Calculated properties

Q: What does SevenNet-0 (machine-learned potential) give for orthorhombic HgZn3STe3 (No. 38)?
A: The volume of the conventional unit cell is 463.3 Å³ and the number of atoms in the cell is 16.

Task: estimate the DFT-LDA result for MnCoC2O6 (R-3) (remark: not the ground state).
Answer: volume of the conventional unit cell (hexagonal axes) 269.9 Å³ and number of formula units Z 3

Q: What does GGA-PBE give for LaYTa2O8 (C2)?
A: The volume of the conventional unit cell is 319.5 Å³ and the number of atoms in the cell is 24.

Task: estimate the GGA-PBEsol result for rhombohedral V4ZrN5 (No. 166).
Answer: volume of the conventional unit cell (hexagonal axes) 272.4 Å³, number of formula units Z 3 and volume per atom 9.082 Å³

Task: estimate the DFT-LDA result for tetragonal SrSe2 (No. 139).
Answer: volume of the conventional unit cell 162.1 Å³ and number of formula units Z 2

Task: estimate the r²SCAN result for CuMoO3 (P21/m).
Answer: volume of the conventional unit cell 1034 Å³ and number of atoms in the cell 80

Task: estimate the PET-MAD-S 1.6 (machine-learned potential) result for ScYPt2 (P4/mmm).
Answer: volume of the conventional unit cell (4 atoms) 77.50 Å³

Task: estimate the SevenNet-0 (machine-learned potential) result for tetragonal Na4H3F (No. 139).
Answer: volume of the conventional unit cell (16 atoms) 218.4 Å³

Q: What does r²SCAN give for Cu4Al3 (C2/m)?
A: The volume of the conventional unit cell is 179.3 Å³, the number of atoms in the cell is 14 and the volume per atom is 12.81 Å³.

Q: What does GGA-PBEsol give for wurtzite HgS?
A: The volume of the conventional unit cell (Z = 2) is 102.5 Å³.

Task: estimate the r²SCAN result for cubic BaAg6O8 (No. 225).
Answer: volume of the conventional unit cell (Z = 4) 1040 Å³

Q: What does r2SCAN0 give for L12-ordered Mn3Ir?
A: The volume of the conventional unit cell is 60.48 Å³ and the number of formula units Z is 1.

Task: estimate the r²SCAN result for tetragonal Na2ZnTiS4 (No. 82).
Answer: volume of the conventional unit cell (Z = 2) 382.9 Å³

Task: estimate the r²SCAN result for fcc Al.
Answer: volume of the conventional unit cell 63.48 Å³, number of atoms in the cell 4 and volume per atom 15.87 Å³

Q: What does r²SCAN give for cubic Ba3SrCl8 (No. 221)?
A: The volume of the conventional unit cell is 381.3 Å³ and the number of formula units Z is 1.

Q: What does PET-MAD-S 1.6 (machine-learned potential) give for tetragonal PbSn (No. 119)?
A: The volume of the conventional unit cell is 121.0 Å³, the number of formula units Z is 2 and the volume per atom is 30.26 Å³.

Task: estimate the r²SCAN result for monoclinic NdP2 (No. 14).
Answer: volume of the conventional unit cell (12 atoms) 260.5 Å³

Q: What does r²SCAN give for cubic MoOs2Zn (No. 225)?
A: The volume of the conventional unit cell (16 atoms) is 228.8 Å³.

Q: What does r²SCAN give for hexagonal Y8Si11 (No. 187)?
A: The volume of the conventional unit cell (Z = 1) is 426.7 Å³.

Task: estimate the GGA-PBEsol result for orthorhombic Cu2Al2HfSnO8 (No. 44).
Answer: volume of the conventional unit cell 308.5 Å³, number of atoms in the cell 28 and volume per atom 11.02 Å³

Q: What does r²SCAN give for AgGeIO6 (P312)?
A: The volume of the conventional unit cell is 115.9 Å³ and the number of formula units Z is 1.

Q: What does HSE give for CdGeN2 (Pna21)?
A: The volume of the conventional unit cell is 209.6 Å³, the number of formula units Z is 4 and the volume per atom is 13.10 Å³.

Q: What does PET-MAD-S 1.6 (machine-learned potential) give for monoclinic YAgSSe (No. 4)?
A: The volume of the conventional unit cell (8 atoms) is 185.7 Å³.

Q: What does r²SCAN give for NbW (Cmmm)?
A: The volume of the conventional unit cell (Z = 2) is 67.05 Å³.